Calculated properties

- zircon-type hafnium orthosilicate, H at an interstitial site adjacent to a vacant Hf site (H_i–Va_Hf): r2SCAN (remark: the host may rearrange around v_Hf–H_i(+1)) binding energy (positive if they attract) (v_Hf(0) + H_i(+1) → v_Hf–H_i(+1)) 1.92 eV